Computed values

r2SCAN+rVV10 predicts that ML MoSi2N4 on a 1T-TaSe2 electrode has a unrelaxed work of separation of 0.306 J/m², a spacing of 3.359 Å and a work function of the contact of 4.823 eV.

r2SCAN+rVV10 gives tin ditelluride (space group P63mc) (biaxially strained by -2% in the (0001) plane) a density of states within about 0.2 eV of the Fermi level of 0.362 states/eV per atom, an energy relative to the unstrained cell of 5.019 meV/atom and a mean in-plane stress, positive in tension of -1.201 GPa.

r2SCAN+rVV10 predicts that HgS2Zr (space group C2/m) has a spin polarisation of the current, negative for the minority spin of 0.00 %, a root-mean-square Fermi velocity of 4.03 10⁵ m/s, a lowest plasma frequency of any direction of 0.81 eV, a resistivity times mean free path of 56.4 10⁻¹⁶ Ω m², a resistivity times mean free path, along the best axis of 32.8 10⁻¹⁶ Ω m² and a resistivity times mean free path, along the worst axis of 235.5 10⁻¹⁶ Ω m².

rVV10 predicts that HgP2 (space group P63/mmc) (at p = 4 GPa) has a density of states within about 0.2 eV of the Fermi level of 0.133 states/eV per atom.

DFT-r2SCAN predicts that CdV2O6 (space group Pbcn) has a field gradient Vzz (Cd) of -4.28 ×10²¹ V/m², a field gradient's asymmetry (Cd) of 0.62, a field gradient Vzz (V) of 4.67 ×10²¹ V/m², a field gradient's asymmetry (V) of 0.38, a quadrupole coupling size (V) of 5.87 MHz and a highest NQR line (V) of 1.24 MHz.

DFT-r2SCAN gives a Pt-on-Pd substitution (Pt(Pd)) (11-fold site) in BBaPd4 (space group Pnma) (1 in every 16 substituted) a density of states within about 0.4 eV of the Fermi level of 0.279 states/eV per atom.

DFT-r2SCAN predicts that CsHI2 (space group I4/mcm) (uniaxial strain ε = -1% along [100]) has a mean electron mass of 0.68 m_e.

DFT-r2SCAN predicts that cesium 5-azidotetrazolate (space group P212121) has a hole mass (along a) of 3.1 m_e.